r2SCAN meta-GGA run on CuAl5Se8 [No. 111], T = 600 K finished: lattice contribution to the thermal conductivity along a within one grain of size 100 nm = 2.2 W/mK, phonon thermal conductivity in the b direction inside one 100 nm grain = 2.2 W/mK, c-axis lattice thermal conductivity of a single 100 nm grain = 1.1 W/mK
r2SCAN+rVV10 run on NaCl(110) (rock salt type) covered by Tl(0001) (remark: this method failed a lab check: a work of adhesion's change between two substrates) finished: W_sep = 0.30 J/m2, work of adhesion (limited to the metal's work of cohesion) = 0.30 J/m2, Young contact angle θ_Y = 112 deg
r2SCAN meta-GGA run on FeCoIrGa [F-43m] finished: Im ε_inter at ħω = 3 eV = 17, Im ε_inter at ħω = 5 eV = 8.8
r2SCAN meta-GGA run on PbCdZnO4 [No. 74] finished: V_zz(Pb) = -20.8 ×10²¹ V/m², asymmetry parameter η of the Pb EFG tensor = 0.45, V_zz(Cd) = -4.20 ×10²¹ V/m², asymmetry parameter η of the Cd EFG tensor = 0.40, V_zz(Zn) = 1.37 ×10²¹ V/m², asymmetry parameter η of the Zn EFG tensor = 0.57